Calculated properties

With r2SCAN with HSE06 band edges, we obtain for a Hf atom occupying a La lattice site in La₂O₇Zr₂ (C2/m) a zero-phonon line for hole capture in charge state 0 of 5.09 eV, an E_rel (h⁺ capture at q = 0) of 1.13 eV, an average phonon energy ⟨ħω⟩ for hole trapping at a defect of charge 0 of 60 meV, a S (Huang–Rhys, lower bound) for h⁺ capture at q = 0 of 19.0, a classical nonradiative hole-trapping barrier (defect charge 0 before capture) of 3.47 eV and an Eem (radiative h⁺ capture, initial charge 0) of 3.96 eV.

Calculations on Cu₄GeHg₂S₈Sn (Amm2) with r²SCAN yield a mean nearest-neighbour (NN) distance of germanium for a coordination number of 4 of 2.271 Å.

Calculations on C₆Cr₃Nb₂VW₂ (Pm) with HSEsol (remark: doubtful: it includes the strain energy of another functional's geometry) yield an E_mix (ref. WNbV₂C₃ and WNbCr₂C₃, both R3m) of 93.81 meV per atom.

With r2SCAN with HSE06 band edges, we obtain for an Y monovacancy in LaO₆Y₃ (C2) (Wyckoff 4c, x = 0.25, y = 0.03, z = 0.53, in the chemical potential limit that most favors the defect) a charge-state +3 formation energy (EF at the VB maximum) of 2.88 eV, a charge-state +2 formation energy (EF at the VB maximum) of 3.60 eV, a charge-state 0 formation energy (EF at the VB maximum) of 5.13 eV, a charge-state -2 formation energy (EF at the VB maximum) of 8.36 eV and a charge-state -3 formation energy (EF at the VB maximum) of 10.06 eV.

With r2SCAN+rVV10, we obtain for C₉H₈O₄S (P1̄) a sulfur electric field gradient (Vzz) of -23.3 ×10²¹ V/m², a (Vxx − Vyy)/Vzz at the S site of 0.84, a S quadrupolar coupling constant CQ (absolute value) of 39.1 MHz and a highest S NQR frequency of 21.8 MHz.

With r2SCAN+rVV10, we obtain for S₂SnSr (Cm) a bulk modulus −V(∂P/∂V) of 33.0 GPa.

Calculations on Fm-3m Ag(111) on Cm ScAl3N4(010) [wurtzite (11-20)] with r2SCAN+rVV10 with HSE06 band edges (remark: this method failed a lab check: a barrier's change between two metals on one substrate) yield a barrier height ΦBn of 2.59 eV and a barrier height ΦBp of 2.45 eV.

Calculations on AgGeLa₃Te₇ (P6₃) with r2SCAN+rVV10 yield a K/G of 1.92, a longitudinal sound velocity of 3.46 km s⁻¹, a speed of sound (transverse waves) of 1.92 km s⁻¹, a mean sound velocity vm of 2.14 km s⁻¹, a Debye characteristic temperature of 201 K and a minimum lattice thermal conductivity κ_min of 0.41 W m-1 K-1.

Calculations on holes in the valence band of O₂S₃Sb₂Sr₂ (C2/m) with HSE06 with spin–orbit coupling yield a S (300 K, doping 1e+18 cm⁻³) of 461 μV K⁻¹, a S (300 K, doping 1e+19 cm⁻³) of 266 μV K⁻¹, a S (300 K, doping 1e+20 cm⁻³) of 101 μV K⁻¹ and a S (300 K, doping 1e+21 cm⁻³) of 41 μV K⁻¹.

With r2SCAN+rVV10, we obtain for Rb2PbBr6 (Fm-3m) a ΔEf of -1.25 eV/atom.

Calculations on HgLi₆Sn (R3̄m) with r²SCAN yield a n(Hg 5d) per atom summed over filled states of 10, an occupied Hg 5d band center relative to the Fermi level of -7.60 eV, a n(Sn 5s) per atom summed over filled states of 1.6, an occupied Sn 5s band center relative to the Fermi level of -7.08 eV, a n(Sn 5p) per atom summed over filled states of 4.1 and an occupied Sn 5p band center relative to the Fermi level of -1.66 eV.

With BEEF-vdW, we obtain for AsGaNa (C2/m) ((001) biaxial strain, ε∥ = -3%, ε⊥ = 0) a strain energy of 13.57 meV per atom and an average in-plane normal stress (+ tensile, − compressive) of -2.995 GPa.